r2SCAN run on TlAlSn2F8 [P-1] finished: mean electron mass = 1.30 electron masses
r2SCAN run on tungsten bronze K2LaO15Ta5 finished: mean electron mass = 0.93 electron masses
r2SCAN+U run on CaCr(PO4)2 [P-3] finished: mean electron mass = 2.40 electron masses
r2SCAN run on Br4MnRb2 [Fmmm, orthorhombic], +1% uniaxial strain along [001] (remark: doubtful) finished: mean electron mass = 4.38 electron masses
PBEsol run on Ge2InO7Sc [C2, monoclinic], on the lattice of YScGe2O7 finished: mean electron mass = 0.36 electron masses
r2SCAN run on larsenite (O4PbSiZn) finished: mean electron mass = 0.85 electron masses
r2SCAN run on CrO6PoSc [P-31c, trigonal] finished: mean electron mass = 7.40 electron masses
r2SCAN+rVV10 run on Na2AgBr2Cl [I4/mmm] finished: mean electron mass = 0.36 electron masses
r2SCAN+rVV10 run on Cd3STe2 [P3m1, trigonal] finished: mean electron mass = 0.12 electron masses
r2SCAN+rVV10 run on Br3CuZn [C2/m, monoclinic] finished: mean electron mass = 0.32 electron masses
r2SCAN+rVV10 run on Cl6Cs2InK [Fm-3m, cubic] finished: mean electron mass = 0.57 electron masses
vdW-DF-cx run on CdF4In2 [I4/mmm, tetragonal] finished: mean electron mass = 0.31 electron masses
r2SCAN+rVV10 run on C12H34B12N4 [P-1, triclinic] finished: mean electron mass = 15.00 electron masses
r2SCAN+U+rVV10 run on Cl6NaRb2Ti [Immm, orthorhombic] finished: mean electron mass = 3.90 electron masses
rev-vdW-DF2 run on GeO3Sn [P21/m, monoclinic] (remark: doubtful: it relaxed to a cell whose proportions differ from the given one's by over 8%) finished: mean electron mass = 0.44 electron masses
r2SCAN+U+rVV10 run on Br8H2MoTl [P-1, triclinic] finished: mean electron mass = 3.60 electron masses